Computed values

[r²SCAN] Ba2Mg6Al3 [P-62m]: nearest-neighbour Mg–Al distance = 2.81 Å, nearest-neighbour Ba–Mg distance = 3.64 Å